Computed values

| Crystal | Space group | Case | Theory | min. optical phonon freq. at Γ (imag. as negative) [cm^-1] |
|---|---|---|---|---|
| AsF4 | #1 | at 6 gigapascals | MACE-MPA-0+D3(BJ) (machine-learned potential) | 66.86 |